DFT results

Formula; Space group; Method; Theoretical non-polar reference's band gap [eV]
Zr5Ti7O24; Pc; r2SCAN; 2.16
Ba2Ge2Te5; Pna21; r2SCAN+rVV10; 0.67
Na6MnSe4; P6_3mc; r2SCAN+rVV10; 2.01
rhombohedral BaTiO3; R3m; r2SCAN; 2.17